KAg2ZnF5 [Immm]
functional: r2SCAN
3p orbital population per K atom (occupied states): 6.0
centre of gravity of the occupied K 3p states with respect to the top of the valence band: -11.80 eV
4d orbital population per Ag atom (occupied states): 10
centre of gravity of the occupied Ag 4d states with respect to the top of the valence band: -0.91 eV
3d orbital population per Zn atom (occupied states): 9.9
centre of gravity of the occupied Zn 3d states with respect to the top of the valence band: -4.00 eV

Hf2Mn2CoGa [C2/m, No. 12], double counting: fixed, kelvin: 600
functional: r²SCAN+DMFT at 600 K with a fixed double counting
smaller of the magnetic-ion shares of the valence and conduction band edge states in DMFT, taken as 0 when no gap exists or a wide band sets it: 0.00 %